First-principles data

PBEsol+DMFT run on WVO4 (P-421m) finished: electronic specific heat coefficient = 12.516 mJ/(mol K²)
PBEsol+DMFT run on Ti2FeCoSb2 (R3m) finished: electronic specific heat coefficient = 41.124 mJ/(mol K²)